At the r2SCAN level, YMg2ZrAu4 in #123 shows a states at the Fermi level of 0.51 per eV per atom. At the r2SCAN level, Sr3GeO5 in #130 (temperature: 300) shows a lattice thermal conductivity in its best direction at 300 K by the Boltzmann equation in r2SCAN of 2.46 W/(m K), a mean lattice thermal conductivity with one isotope of each element at 300 K by the Boltzmann equation in r2SCAN of 2.37 W/(m K), a share of the heat-carrying phonons' scattering that is by four-phonon collisions at 300 K by the Boltzmann equation in r2SCAN of 13.0 %, a free path beyond which half of the heat is carried at 300 K by the Boltzmann equation in r2SCAN of 9.8 nm, a lattice thermal conductivity along a at 300 K by the Boltzmann equation in r2SCAN of 2.46 W/(m K) and a lattice thermal conductivity along b at 300 K by the Boltzmann equation in r2SCAN of 2.46 W/(m K).